Calculated properties

At the PBEsol level, LiNaAg$_2$O$_2$ (C2/c) (remark: doubtful: it includes the strain energy of another functional's geometry) shows a formation energy referenced to the Ibam phases of LiAg$_3$O$_2$ and LiNa$_3$O$_2$ of -81.80 meV per atom.